First-principles data

We ran vdW-DF-C09 on Ga4Al2P5Sb (Cm, no. 8) (-1.6% biaxial strain in the (010) plane) and found that its hole mass (harmonic mean over directions) is 0.207 m_e. When ScInN2 (P-4m2, no. 115) is calculated with mBJ, the hole mass (harmonic mean over directions) is 1.181 m_e. When K2SeBr6 (Fm-3m, no. 225) (+2% uniaxial strain along [110]) is calculated with LDA (remark: doubtful), the hole mass (harmonic mean over directions) is 0.821 m_e. When InAl2BN4 (P-42m, no. 111) (-1% uniaxial strain along [001]) is calculated with GLLB-SC, the hole mass (harmonic mean over directions) is 0.544 m_e. When InAlN2 (R3m) (+1.6% biaxial strain in the (0001) plane) is calculated with GGA-PBEsol, the hole mass (harmonic mean over directions) is 0.319 m_e, the energy relative to the unstrained cell is 6.616 meV/atom and the mean in-plane stress, positive in tension is 5.100 GPa. We ran GGA-PBEsol on TiSiC2 (P3m1, no. 156) (+1.5% uniaxial strain along [11-20]) and found that its hole mass (harmonic mean over directions) is 0.326 m_e, its shear modulus (Hill average) is 77.27 GPa, its Young's modulus (Hill average) is 201.7 GPa, its energy relative to the unstrained cell is 1.841 meV/atom and its uniaxial stress, positive in tension is 3.437 GPa. We ran GGA-PBEsol on KO3Br (R3m) (+3.6% biaxial strain in the (0001) plane, other dimensions held) and found that its hole mass (harmonic mean over directions) is 2.724 m_e, its energy relative to the unstrained cell is 6.147 meV/atom and its mean in-plane stress, positive in tension is 1.735 GPa. We ran r²SCAN on MgPbZrHfO6 (I-4) and found that its hole mass (harmonic mean over directions) is 0.901 m_e.